{"compound": "Li2Ba2P", "space_group": "R-3m", "method": "r2SCAN", "total spin moment [μB/formula unit]": 0.00}
{"compound": "CdCo3O4", "space_group": "Pm-3m", "method": "PBEsol", "remark": "not the ground state", "total magnetic moment [μB per formula unit]": 8.91}
{"compound": "Li2Mn(CO3)(PO4)", "space_group": "P-1", "method": "r²SCAN+U", "remark": "the magnetic order is undecided", "total spin moment per formula unit [μB]": 0.00}
{"compound": "Y3Ni6Ga2", "space_group": "Im-3m", "method": "r2SCAN", "total magnetic moment [μB/formula unit]": 0.00}